Computed values

According to PBE+D3(BJ), K₄ICl₃ in Pm3̄m, No. 221 (remark: doubtful: it includes the strain energy of another functional's geometry) has an energy of mixing from KCl and KI in the Fm-3m structure of 46.58 meV/atom.